Calculations on MgHg2S3 (#44) with PBEsol yield a conventional cell volume of 292.0 Å³ and a number of formula units Z of 2.
With WC, we obtain for Ta3In (P4/mmm) a unit cell volume (Z = 1) of 73.98 Å³.
Calculations on MnGa4 (#229) with PBE yield a cell volume V (10 atoms) of 177.2 Å³.
With r2SCAN+rVV10, we obtain for CuAu3S4 (#12) a unit-cell volume of 326.1 Å³, a number of atoms in the cell of 16 and a volume per atom of 20.38 Å³.
Calculations on Cs3Rb2InCl6 (#12) with r2SCAN+rVV10 yield a conventional cell volume of 899.3 Å³ and a number of formula units Z of 2.
With LDA, we obtain for trigonal tellurium a cell volume V (3 atoms) of 94.27 Å³ and a volume per atom of 31.42 Å³.
With r2SCAN, we obtain for RbTbO2 (#166) a cell volume V (hexagonal axes) of 207.6 Å³, a number of formula units Z of 3 and a volume per atom of 17.30 Å³.
Calculations on Sn2GeSi (#187) with PBEsol yield a cell volume of 221.5 Å³, a number of formula units Z of 2 and a volume per atom of 27.69 Å³.
Calculations on NiCo3 (#221) with LDA yield a volume of the conventional unit cell of 40.22 Å³, a number of formula units Z of 1 and a volume per atom of 10.06 Å³.
With r2SCAN, we obtain for Ba2IrPtGe (#129) a unit cell volume of 287.4 Å³, a number of formula units Z of 2 and a volume per atom of 28.74 Å³.
Calculations on antiperovskite Ni3CdC with r2SCAN yield a cell volume V of 55.95 Å³, a number of atoms in the cell of 5 and a volume per atom of 11.19 Å³.
With r2SCAN+rVV10, we obtain for K4CrP2Br2 (#10) a unit cell volume of 585.2 Å³, a number of formula units Z of 2 and a volume per atom of 32.51 Å³.
Calculations on Zr3AlN (#63) with PET-OMAD-S (machine-learned potential) yield a conventional cell volume of 341.3 Å³, a number of atoms in the cell of 20 and a volume per atom of 17.06 Å³.
With r2SCAN, we obtain for Li3Rh4As (#166) a volume of the unit cell (hexagonal axes) of 299.3 Å³ and a number of formula units Z of 3.
Calculations on SrGa2 (strontium digallide) (#194) with HSE06 yield a unit-cell volume (6 atoms) of 146.0 Å³.
With PBEsol, we obtain for Sc4Fe (#87) a conventional cell volume (Z = 2) of 201.0 Å³ and a volume per atom of 20.10 Å³.